DFT results

We ran r2SCAN+SOC on BiIrS in P213 (remark: The undoped crystal's own electrons and holes change the coefficient by 10 μV/K or more up to 10¹⁹ per cm³ at 900 K, and the second set's often at heavier doping and lower temperature too. Those values hang on the gap, and on giving electrons and holes the same relaxation time. r2SCAN usually makes a gap too narrow. HSE06 gives these bands a gap of 1.20 eV) and found that its intrinsic carrier conc. (T = 600 K) is 7.7e+16 cm^-3 and its intrinsic carrier conc. (T = 900 K) is 2.3e+18 cm^-3.
When Cu2GeSe4Sr in Ama2 is calculated with r2SCAN+SOC (remark: The undoped crystal's own electrons and holes change the coefficient by 10 μV/K or more up to 10¹⁹ per cm³ at 900 K, and the second set's often at heavier doping and lower temperature too. Those values hang on the gap, and on giving electrons and holes the same relaxation time. r2SCAN usually makes a gap too narrow. HSE06 gives these bands a gap of 1.70 eV), the intrinsic carrier conc. (T = 600 K) is 1.7e+16 cm^-3 and the intrinsic carrier conc. (T = 900 K) is 6.9e+17 cm^-3.
We ran HSE06+SOC on S2Te in C2 and found that its intrinsic carrier conc. (T = 900 K) is 2.3e+15 cm^-3.
When BiAlAsO6 in P-31c is calculated with HSE06+SOC, the intrinsic carrier conc. (T = 300 K) is 4.4e+20 cm^-3, the intrinsic carrier conc. (T = 600 K) is 6.9e+20 cm^-3 and the intrinsic carrier conc. (T = 900 K) is 9.6e+20 cm^-3.
When AsIrS4 in C2/m is calculated with r2SCAN+SOC (remark: The undoped crystal's own electrons and holes change the coefficient by 10 μV/K or more up to 10¹⁹ per cm³ at 600 K and up to 10²⁰ at 900 K, and the second set's often at heavier doping and lower temperature too. Those values, of which some even have their sign reversed, hang on the gap, and on giving electrons and holes the same relaxation time. r2SCAN usually makes a gap too narrow. HSE06 gives these bands a gap of 0.91 eV), the intrinsic carrier conc. (T = 300 K) is 2.1e+16 cm^-3, the intrinsic carrier conc. (T = 600 K) is 2.2e+18 cm^-3 and the intrinsic carrier conc. (T = 900 K) is 1.5e+19 cm^-3.
When Ba2ZnAsN in P21/m is calculated with HSE06+SOC, the intrinsic carrier conc. (T = 900 K) is 5.3e+16 cm^-3.
We ran r2SCAN+SOC on NaNbO2 in P63/mmc and found that its intrinsic carrier conc. (T = 900 K) is 6e+15 cm^-3.
We ran HSE06+SOC on Cs2PdI2Br4 in I4/mmm and found that its intrinsic carrier conc. (T = 600 K) is 3.7e+15 cm^-3 and its intrinsic carrier conc. (T = 900 K) is 2.2e+17 cm^-3.